DFT results

When monoclinic YSc2In3Se6 (C2/m, no. 12) is calculated with r²SCAN+SOC (remark: The undoped crystal's own electrons and holes change the coefficient by 10 μV/K or more up to 10¹⁸ per cm³ at 600 K and up to 10¹⁹ at 900 K, and the second set's often at heavier doping and lower temperature too. Those values hang on the gap, and on giving electrons and holes the same relaxation time. r2SCAN usually makes a gap too narrow), the undoped electrical conductivity normalised by relaxation time τ (third principal axis, 300 K) is 0.00034 ×10¹⁸ per Ω m s, the undoped electrical conductivity normalised by relaxation time τ (third principal axis, 600 K) is 0.079 ×10¹⁸ per Ω m s and the undoped electrical conductivity normalised by relaxation time τ (third principal axis, 900 K) is 0.58 ×10¹⁸ per Ω m s.
When cubic TaW2Cu (Fm-3m, no. 225) is calculated with GGA-PBEsol, the unit-cell parameter a is 6.249 Å, the density is 16.66 g/cm3 and the average nearest-neighbor distance is 2.706 Å.
We ran PET-OMAD-S (machine-learned potential) on TiTaMo2 (Fm-3m) and found that its volume is 16 Å³/atom.
We ran HSE06 hybrid DFT on rhombohedral CaHgI2 (R-3m, no. 166) (+3% (11-20) biaxial strain) and found that its calculated Eg (direct) is 4.204 eV.